DFT results

PET-OMAD-S (machine-learned potential) gives Hf3TiW4As8 (Cm) a unit-cell volume of 555.0 Å³ and a number of formula units Z of 2.

HSE06 predicts that Pd3Pb (Pm-3m) has a cell volume of 67.16 Å³ and a number of atoms in the cell of 4.

PBEsol gives Ta4VFe5 (#123) a unit cell volume (10 atoms) of 134.1 Å³ and a volume per atom of 13.41 Å³.

HSE06 predicts that Pd2AuSn (#123) has a unit cell volume (8 atoms) of 135.1 Å³.

r²SCAN+rVV10 predicts that PbThF8 (#82) has a unit cell volume (Z = 2) of 293.6 Å³.

PBE gives NiMnCl4 (#10) a volume of the conventional unit cell of 150.9 Å³ and a number of formula units Z of 1.

PET-OMat-S+D3(BJ) (machine-learned potential) gives WMoS2Te2 (#156) a volume of the unit cell of 247.8 Å³ and a number of formula units Z of 2.

r2SCAN gives Cu2SnP (#166) a unit cell volume (hexagonal axes) of 417.8 Å³ and a number of atoms in the cell of 24.

PBEsol predicts that Sc2Ru2AsP (P-6) has a unit cell volume of 274.5 Å³, a number of formula units Z of 3 and a volume per atom of 15.25 Å³.

PBEsol gives AuAg4Sb (#10) a unit cell volume of 107.8 Å³ and a number of atoms in the cell of 6.

PBE predicts that In2GaAlO6 (#8) has a conventional cell volume of 254.4 Å³ and a number of atoms in the cell of 20.

MACE-MPA-0 (machine-learned potential) gives HfTi2GeO8 (#21) a unit cell volume of 291.1 Å³, a number of formula units Z of 2 and a volume per atom of 12.13 Å³.

r2SCAN predicts that Hf4C2N (C2/m) has a volume of the conventional unit cell (14 atoms) of 194.2 Å³.

r2SCAN gives TiGe2 (I4/mmm) a conventional cell volume of 96.29 Å³ and a number of atoms in the cell of 6.

PBEsol gives In2CuGa3O6 (C2/m) a volume of the unit cell (24 atoms) of 291.4 Å³.

revTPSS predicts that AlB2-type MgB2 (P6/mmm) has a volume of the unit cell of 28.53 Å³, a number of atoms in the cell of 3 and a volume per atom of 9.510 Å³.

PBE gives SiO2 (I-4) a unit cell volume of 397.8 Å³, a number of atoms in the cell of 24 and a volume per atom of 16.57 Å³.

PBEsol gives CoRhAg2Te8 (#12) a cell volume V (Z = 2) of 590.4 Å³.

PET-OMAD-S (machine-learned potential) gives GaAlN2 (P3m1) a cell volume of 131.1 Å³ and a number of atoms in the cell of 12.

PBEsol predicts that inverse spinel MgIn2O4 (#74) has a cell volume V (28 atoms) of 351.3 Å³ and a volume per atom of 12.54 Å³.

r2SCAN gives Ba4Mg3Zn (#123) a volume of the conventional unit cell of 318.2 Å³ and a number of formula units Z of 1.

rMS-RPBEl predicts that B2 YP has a unit cell volume of 42.39 Å³ and a number of formula units Z of 1.

r²SCAN+U+rVV10 predicts that Tl2MoOF5 (#107) has a unit cell volume (Z = 2) of 311.6 Å³.

PBE gives TiCu (#187) a unit cell volume of 29.07 Å³ and a number of atoms in the cell of 2.